First-principles data

HfTaCoSi2 in I-4m2 by PBEsol (remark: another spin order may be lower) => net moment 1.52 μB per formula unit
Sc2Sb in P4/nmm by PBE => net moment per formula unit 0.32 μB
Pb2TiCrO6 in P4/mmm by WC (remark: another spin order may be lower) => net moment 2.0 μB/formula unit
MnGaO3 in Cc by r2SCAN+U => magnetic moment per formula unit 4.0 μB
VFeCoRh in Pmmm by r²SCAN (remark: doubtful; another spin order may be lower) => magnetic moment 2.79 μB/formula unit
Ca2LaFe3O8 in Pmc2_1 by r2SCAN+U => net moment 0.00 μB per formula unit
Mg3Pd4Si in I4/mmm by r2SCAN+rVV10 => net moment 0.00 μB/formula unit
BaCu2MnBr8 in C2/m by r2SCAN+U+rVV10 => net magnetic moment per formula unit 3.0 μB
MnBr2 (manganese(II) bromide) in P-3m1 by r2SCAN+rVV10 => net moment 2.50 μB/formula unit
Rh3Pt4As8P6 in P2/m by r²SCAN => net moment per formula unit 0.00 μB
CsKPb2F6 in Fm-3m by r²SCAN => total spin moment per formula unit 0.00 μB
Na2ZrBr6 in P-31m by rev-vdW-DF2 => total spin moment 0.00 μB/formula unit
Co7Au in Fm-3m by WC (remark: another spin order may be lower) => total spin moment 11.75 μB/formula unit
EuMn2Sb2 in P-3m1 by SOGGA (remark: not the ground state) => total spin moment 12.56 μB/formula unit
Y2Co15Ni2 in R-3m by r²SCAN => net moment per formula unit 26.38 μB
Al3V(OH)12 in P1 by r2SCAN+rVV10 (remark: the magnetic order is undecided) => magnetic moment 2.00 μB per formula unit
HgZnSi2As4 in Pc by HSEsol => total spin moment per formula unit 0.00 μB
LuIrSn in P-62m by PBE => total magnetic moment 0.00 μB per formula unit
ThCr2Si2-type GdIr2Si2 by r²SCAN => net magnetic moment 0.00 μB/formula unit
Cd3Mn2O5 in P-1 by PBE+U => total magnetic moment per formula unit 0.00 μB
TiTaCo2Al8 in Imm2 by PBEsol (remark: another spin order may be lower) => total magnetic moment 0.68 μB per formula unit
AgCu2GaO4 in I-42m by PBEsol (remark: another spin order may be lower) => total magnetic moment 1.97 μB/formula unit
Pd4CoCu3O8 in R-3m by SOGGA11 (remark: another spin order may be lower) => net moment 1.54 μB per formula unit
AgAlP2S6 in C2 by r2SCAN+rVV10 => magnetic moment per formula unit 0.00 μB